Calculated properties

We ran DFT (r2SCAN) on Al₄NiSc₅ [P4/mmm, no. 123] and found that its Re εr at 633 nm wavelength is -0.10 and its imaginary permittivity ε″ at 633 nm is 25.
We ran DFT (r2SCAN) on Cu₄PtMn [C2/m, no. 12] and found that its number of 3d electrons per manganese atom in filled states is 5.5, its EF-referenced center of mass of the occupied Mn 3d partial DOS is -3.28 eV, its number of 5d electrons per platinum atom in filled states is 9.2, its EF-referenced center of mass of the occupied Pt 5d partial DOS is -3.56 eV, its number of 3d electrons per copper atom in filled states is 9.8 and its EF-referenced center of mass of the occupied Cu 3d partial DOS is -3.04 eV.